First-principles data

Q: What does r²SCAN give for MgFe6Ge6 (P6/mmm)?
A: The CIE L* is 76, the redness (a*) is 2, the b* value is 3 and the chroma (C*_ab) is 3.

Q: What does r²SCAN give for monoclinic TlHgO5P (No. 15)?
A: The calculated direct gap E_g,dir with spin-orbit coupling included is 1.43 eV.

Q: What does HSE give for the B_Be-B_Be associate in wurtzite BeO (remark: shallow levels aren't counted)?
A: The maximum stable charge is 2 e.

Task: estimate the r2SCAN with HSE06's shift result for amorphous HfAlZrTaOx (Hf:Al:Zr:Ta = 47:25:16:12) (remark: a learned potential made the glass).
Answer: calculated band gap energy by the Tauc method 5.039 eV and index of refraction at 633 nm 2.029

Task: estimate the HSE result for Tm replacing Cu in chalcopyrite GaCuSe₂ (remark: further charges may be stable; 4f levels left out).
Answer: E(2+/0) - E_VBM 1.37 eV and E_CBM - E(2+/0) 0.05 eV

Task: estimate the r²SCAN result for alpha-PbF2 (Pnma).
Answer: formation enthalpy -2.6 eV per atom
In experiments on PbF2 (Pnma), the formation enthalpy is -664 kJ/mol, or -2.294 eV/atom (orthorhombic).

Q: What does r²SCAN give for tetragonal Rh5Mg2B2As (No. 127)?
A: The formation enthalpy is -0.6 eV per atom.

Task: estimate the r²SCAN result for the (20-1) B-type Sc2O3 surface (No. 12) (outermost layer O, subsurface O and 2 Sc).
Answer: vertical relaxation of surface oxygen (negative towards the centre of the slab) -0.09 Å

Task: estimate the r²SCAN result for orthorhombic Pd4Y3Si4 (No. 71).
Answer: ε_2 at 3 eV excluding the intraband (Drude) term 6.6 and ε_2 at 5 eV excluding the intraband (Drude) term 8.1

Task: estimate the r²SCAN result for hexagonal Ir3ZrB4 (No. 176).
Answer: D(E_F) 0.32 per eV per atom

Task: estimate the HSE result for monoclinic SnPbS3 (No. 12).
Answer: formation enthalpy -0.4 eV per atom

Task: estimate the r²SCAN result for tetragonal CuCa3ON2 (No. 123).
Answer: bulk elastic modulus 100 GPa

Q: What does LDA+SOC give for tetragonal CdPt5Si (No. 123)?
A: The formation enthalpy is -0.4 eV per atom.

Q: What does HSE give for monoclinic Ni2Ge3O8 (No. 12) (temperature: 300) (remark: without scattering by spins)?
A: The lattice thermal conductivity (LTC) along the highest-LTC direction, HSE06-BTE, 300 K is 21.53 W/(m K), the orientation-averaged phonon thermal conductivity at 300 K excluding phonon-isotope scattering (BTE with the HSE06 hybrid functional) is 17.52 W/(m K), the aa component of the lattice thermal conductivity tensor at 300 K (phonon Boltzmann equation, DFT-HSE06) is 12.69 W/(m K), the lattice thermal conductivity along the b axis at 300 K from the Boltzmann transport equation with HSE06 is 17.34 W/(m K) and the component of the lattice thermal conductivity tensor along c at 300 K (DFT-HSE06, BTE) is 21.30 W/(m K).

Q: What does r²SCAN give for orthorhombic AlMnGe (No. 62)?
A: The bulk-to-shear modulus ratio is 1.00, the compressional wave velocity is 5.28 km/s, the transverse elastic wave velocity v_t is 3.46 km/s, the average sound velocity is 3.79 km/s, the Debye temperature θ_D is 463 K and the minimum lattice thermal conductivity is 1.1 W/(m K).

Task: estimate the r2SCAN+rVV10 result for LaCrC (P4/nmm).
Answer: resistivity × MFP, worst axis 44.1 ×10⁻¹⁶ Ω m²